PET-MAD (on structures that it relaxed, not DFT) predicts that the (101) surface of ZrCoGe [Pnma] has a MLIP activation barrier Ea for N₂ dissociation from the gas phase at MLIP-optimized geometries of 1.02 eV and a ΔE‡(N₂* dissociation, MLIP//MLIP) of 1.92 eV.